{"compound": "Pt1 Se2 Te2 V1", "space_group": "P3m1, no. 156", "method": "r2SCAN+D3(BJ)", "volumetric mass density [g/cm^3]": 7.840, "average nearest-neighbour interatomic distance [angstrom]": 2.589, "a [angstrom]": 3.802, "lattice parameter c [angstrom]": 11.15, "average distance from the V site to its 6 nearest neighbors [angstrom]": 2.642}
{"compound": "Ca-Ni-Al compound CaNi₂Al", "space_group": "Fm-3m, no. 225", "method": "DFT (r2SCAN)", "volumetric mass density [g/cm^3]": 5.06, "ΔE vs. competing phases [meV per atom]": 291, "cohesive energy of the solid [eV per atom]": 3.85, "total DOS at the Fermi energy [per eV per atom]": 0.68}